Calculated properties

| compound | space group | method | net moment per formula unit [μB] |
|---|---|---|---|
| wurtzite-stannite Cu2CdGeS4 | - | r2SCAN+rVV10 | 0.00 |
| CsKHgGe | Pnma | r2SCAN+rVV10 | 0.00 |